Computed values

vanadium fluoride (VF2) [Pbcn] by r²SCAN+U => ΔHf -2.99 eV per atom
calcium aluminum silicide (Ca3Al2Si6) [P-3m1] by r²SCAN => density 2.44 g/cm^3, energy above the lowest-energy combination of other phases 32 meV atom⁻¹, crystal binding energy relative to isolated atoms 4.13 eV per atom, density of states at the Fermi energy 0.15 per eV per atom
La-Ag-Al compound LaAgAl2 [R-3m] by GGA-PBEsol => density 6.05 g/cm^3, density of states at the Fermi energy 0.54 per eV per atom
zircon-type YAsO4 [I41/amd] by HSE => calculated VBM–CBM gap 6.11 eV
BaMnON [Cmcm] by r²SCAN => magnetic moment 0.00 μ_B/atom
palladium rhenium chloride (PdReCl6) [R-3] by r²SCAN+rVV10 => density 4.92 g/cm^3, crystal binding energy relative to isolated atoms 3.36 eV per atom
ScTaO3F2 [Pc] by r²SCAN => density 5.69 g/cm^3, energy above the lowest-energy combination of other phases 43 meV atom⁻¹, crystal binding energy relative to isolated atoms 6.78 eV per atom
CoMnFe2O6 [R3] by HSE => mean atomic volume 9.8 Å³/atom